Computed values

## Ca2Sn3O8 (space group C2/m), +2% uniaxial strain along [010], other dimensions held
DFT-HSE06 results
calculated band gap E_g: 4.15 eV

## monoclinic Pb2HgSnTe4 (space group #10)
HSEsol results
calculated band gap E_g: 0.00 eV